Simulation summary

With r²SCAN+rVV10, we obtain for tetragonal Bi₂K₂MgYb (P-4m2, tetragonal) a K RMS displacement per axis at 298 K of 0.166 Å, an Yb RMS displacement per axis at 298 K of 0.118 Å, a Mg RMS displacement per axis at 298 K of 0.130 Å and a Bi RMS displacement per axis at 298 K of 0.122 Å. With HSE06, we obtain for cubic MgPdPtZr (F-43m, cubic) a minimum optical phonon frequency ω_min at the Γ point (imaginary modes negative) of 77.54 1/cm. Calculations on monoclinic Mo₂O₈Ta (Cm, monoclinic) with r²SCAN+U yield a distance between the nearest molybdenum and oxygen atoms of 1.69 Å and a distance between the nearest tantalum and oxygen atoms of 1.84 Å. Calculations on Cs3PtO2 (Pnnm) with r²SCAN+rVV10 yield a magnitude of the Pt spin magnetic moment with spin-orbit coupling of 0.32 μ_B and a magnitude of the O spin magnetic moment with spin-orbit coupling of 0.17 μ_B. Calculations on V2O3 (P-1) with r²SCAN+U yield an rms displacement of V along the a axis at 298 K of 0.064 Å, a root mean square displacement (RMSD) of V along the crystallographic b axis at 298 K of 0.061 Å, a √⟨u_c²⟩ of V at 298 K of 0.061 Å, an rms displacement of O along the a axis at 298 K of 0.070 Å, a root mean square displacement (RMSD) of O along the crystallographic b axis at 298 K of 0.070 Å and a √⟨u_c²⟩ of O at 298 K of 0.075 Å. With r²SCAN, we obtain for Li5Zr3S8 (R-3m) an ε_2^inter(0.5 eV) of 0.81, an ε_2^inter(0.75 eV) of 0.16, an ε_2^inter(1 eV) of 0.08, an ε_2^inter(1.25 eV) of 0.95, an ε_2^inter(1.5 eV) of 0.35 and an ε_2^inter(2 eV) of 0.91. Calculations on rhombohedral BaLaNO (R3m, rhombohedral) with PBEsol+D4 (remark: doubtful: the cell's symmetry or starting geometry may have kept it from a lower structure) yield a minimum optical phonon frequency ω_min at the Γ point (imaginary modes negative) of 52.97 1/cm. Calculations on Y4CON2 (R-3m) with GGA-PBEsol yield an E_f of -1.79 eV atom⁻¹.